compound & space group & functional & remark & result \\
\hline
CuIn$_3$K$_2$Se$_6$ & C2/c & PBEsol & - & cell volume (96 atoms) 2771 Å³ \\
CuPb3O4 & Fmm2 & rev-vdW-DF2 & - & unit cell volume (32 atoms) 614.1 Å³; volume per atom 19.19 Å³ \\
AlGa$_2$ & P4/mmm & r²SCAN & - & cell volume (Z = 1) 52.95 Å³ \\
Al$_2$Pd$_5$Ta & I4/mmm & r²SCAN & - & unit-cell volume 235.0 Å³; number of formula units Z 2 \\
MnRuIn2Sn2 & P4212 & MACE-MPA-0 (machine-learned potential) & - & unit cell volume (Z = 2) 243.0 Å³; volume per atom 20.25 Å³ \\
O$_6$SnTi$_2$ & P$\bar{3}$1m & r²SCAN+rVV10 & - & cell volume V 96.12 Å³; number of atoms in the cell 9; volume per atom 10.68 Å³ \\
AmO$_2$ & Fm$\bar{3}$m & r²SCAN & - & cell volume V 155.1 Å³; number of atoms in the cell 12; volume per atom 12.93 Å³ \\
Sr2ZrSnO6 & Amm2 & rigid-ion Morse (force field) & doubtful & unit-cell volume (Z = 2) 279.1 Å³ \\
S$_5$Ta$_2$ & C2/c & PET-OMAD-S (machine-learned potential) & - & unit cell volume (Z = 4) 571.7 Å³; volume per atom 20.42 Å³ \\
Pt2SeS & Fmmm & SG4 & - & unit-cell volume (32 atoms) 629.6 Å³ \\
BaV2O5(SeO3) & Pnma & r²SCAN+D3 & - & unit-cell volume 665.8 Å³; number of atoms in the cell 48 \\
In$_3$PSb$_2$ & I$\bar{4}$m2 & HSE06 & - & unit cell volume (Z = 2) 380.5 Å³ \\
AgCd$_2$InS$_4$ & Cm & PBEsol & - & unit cell volume 387.7 Å³; number of formula units Z 2 \\
MnRh & Pm$\bar{3}$m & MS-PBEl & not the ground state & conventional cell volume (Z = 1) 27.82 Å³ \\
K$_3$SnTe$_3$ & P2$_1$/c & r²SCAN+rVV10 & - & unit-cell volume (Z = 4) 1107 Å³; volume per atom 39.53 Å³ \\
LaLi$_2$Si$_2$Zn$_2$ & R$\bar{3}$m & r²SCAN & - & unit cell volume (hexagonal axes) 377.6 Å³; number of formula units Z 3 \\